DFT results

| Compound | Space group | Theory | Shear modulus G [GPa] | Elastic modulus [GPa] | Poisson's coefficient ν | Mass per unit volume [g cm⁻³] | Bulk modulus (K) [GPa] | Elastic anisotropy (universal index) |
|---|---|---|---|---|---|---|---|---|
| Sr2InZrO6 | P21/c | r²SCAN | 57.7 | 151 | 0.31 | 5.64 | 133 | 0.12 |
| Sc2FeNiGa4 | Amm2, #38 | r²SCAN | 57.4 | 147 | 0.28 | 6.40 | 110 | 0.72 |